| Crystal | Space group | Functional | Remark | Site-resolved spin magnetic moment of Mn [Bohr magnetons] | measured |
|---|---|---|---|---|---|
| Nb2MnO6 | Pbcn | revPBE+D3 | D3 may have made this false | 4.00 | - |
| Nb2Mn4O9 | P-3c1 | r²SCAN+D4 | - | 4.09 | ordered moment 5 μB (ordered corundum, for Mn) |